Calculations on intermetallic Ba₆RhPtAg₂ in P2₁/c, #14 with r2SCAN yield an energy above hull (E_hull) of 29 meV per atom, an E_coh of 3.27 eV atom⁻¹, a density of states at the Fermi level of 0.70 per eV per atom, a bare Sommerfeld coefficient of 16.5 mJ/(mol K²), a crystallographic density D_x of 5.59 g/cm3 and a formation energy with SOC of -0.348 eV atom⁻¹. Calculations on rock-salt gadolinium monosulfide (GdS) with r2SCAN yield an energy above hull (E_hull) of 0.0 meV per atom, an E_coh of 5.76 eV atom⁻¹, a density of states at the Fermi level of 0.45 per eV per atom, a bare Sommerfeld coefficient of 2.12 mJ/(mol K²) and a crystallographic density D_x of 7.20 g/cm3. Experiment gives it a cohesive energy of 266 kcal/mol (mass spectrometry) and a density of 7.26 g/cm³ (cubic). With r2SCAN, we obtain for Ba₃Si₂N₄ in Imma, #74 an energy above hull (E_hull) of 79 meV per atom, an E_coh of 4.99 eV atom⁻¹, a density of states at the Fermi level of 0.25 per eV per atom, a bare Sommerfeld coefficient of 5.31 mJ/(mol K²) and a crystallographic density D_x of 4.99 g/cm3. With r2SCAN, we obtain for the yttrium gold germanide YAu₂Ge in Cmcm, #63 an energy above hull (E_hull) of 31 meV per atom, an E_coh of 4.41 eV atom⁻¹, a density of states at the Fermi level of 0.38 per eV per atom, a bare Sommerfeld coefficient of 3.56 mJ/(mol K²), a crystallographic density D_x of 11.62 g/cm3 and a formation energy with SOC of -0.713 eV atom⁻¹. Calculations on LaRh2Al2 in I4/mmm with r2SCAN yield an energy above hull (E_hull) of 85 meV per atom, an E_coh of 5.30 eV atom⁻¹, a density of states at the Fermi level of 0.52 per eV per atom, a bare Sommerfeld coefficient of 6.10 mJ/(mol K²) and a crystallographic density D_x of 7.04 g/cm3. With r2SCAN, we obtain for the zirconium nickel phosphide Zr₉Ni₂P₄ in P4/mbm, #127 an energy above hull (E_hull) of 0.0 meV per atom, an E_coh of 6.01 eV atom⁻¹, a density of states at the Fermi level of 0.95 per eV per atom, a bare Sommerfeld coefficient of 33.8 mJ/(mol K²) and a crystallographic density D_x of 6.59 g/cm3. With r2SCAN, we obtain for intermetallic Ba₈AuZn₂ in C2/m, #12 an energy above hull (E_hull) of 60 meV per atom, an E_coh of 2.24 eV atom⁻¹, a density of states at the Fermi level of 1.02 per eV per atom, a bare Sommerfeld coefficient of 26.5 mJ/(mol K²), a crystallographic density D_x of 4.89 g/cm3 and a formation energy with SOC of -0.180 eV atom⁻¹. Calculations on Y6NiRu in Pmc21 with r2SCAN yield an energy above hull (E_hull) of 14 meV per atom, an E_coh of 4.69 eV atom⁻¹, a density of states at the Fermi level of 1.12 per eV per atom, a bare Sommerfeld coefficient of 21.12 mJ/(mol K²) and a crystallographic density D_x of 5.37 g/cm3. With r2SCAN, we obtain for the strontium palladium germanide SrPd₂Ge in P6₃/mmc, #194 an energy above hull (E_hull) of 42 meV per atom, an E_coh of 4.16 eV atom⁻¹, a density of states at the Fermi level of 0.49 per eV per atom, a bare Sommerfeld coefficient of 4.64 mJ/(mol K²) and a crystallographic density D_x of 7.11 g/cm3. Calculations on Nb₂MoSe₂S₄ in Cm, #8 with r2SCAN+rVV10 yield an energy above hull (E_hull) of 12 meV per atom, an E_coh of 5.21 eV atom⁻¹, a density of states at the Fermi level of 0.21 per eV per atom, a bare Sommerfeld coefficient of 4.50 mJ/(mol K²) and a crystallographic density D_x of 5.24 g/cm3. With r2SCAN, we obtain for MgNbZnIn in Pmmm an energy above hull (E_hull) of 71 meV per atom, an E_coh of 3.10 eV atom⁻¹, a density of states at the Fermi level of 0.30 per eV per atom, a bare Sommerfeld coefficient of 2.80 mJ/(mol K²) and a crystallographic density D_x of 6.88 g/cm3. Calculations on the scandium zirconium arsenide ScZr₂As₃ in C2/m, #12 with r2SCAN yield an energy above hull (E_hull) of 63 meV per atom, an E_coh of 5.36 eV atom⁻¹, a density of states at the Fermi level of 0.35 per eV per atom, a bare Sommerfeld coefficient of 4.98 mJ/(mol K²) and a crystallographic density D_x of 5.96 g/cm3.